First-principles data

According to DFT (r2SCAN), CoNi<sub>4</sub>As<sub>2</sub> in Pnnm has a unit-cell volume of 177.2 Å³, a number of atoms in the cell of 14 and a volume per atom of 12.66 Å³.

At the BEEF-vdW level, YScAu2Ge2 in P3m1 shows a cell volume V of 122.2 Å³ and a number of formula units Z of 1.

According to DFT (r2SCAN), Zr<sub>2</sub>AuIn<sub>2</sub> in I4<sub>1</sub>/amd has a unit-cell volume (20 atoms) of 453.6 Å³.

According to DFT (r2SCAN), Sr<sub>2</sub>AgAl<sub>7</sub> in P-4m2 has a unit cell volume of 220.1 Å³ and a number of atoms in the cell of 10.